Calculated properties

Calculations on the (110) surface of Zn2SnSiP4 (I-4) (ending in P over ZnSi, from the bulk band edges) with r2SCAN yield a surface electron affinity of 4.19 eV.